Calculated properties

Co₂Ni₃Al₃ (space group Amm2) by PBEsol → volume of the conventional unit cell (Z = 2) 179.6 Å³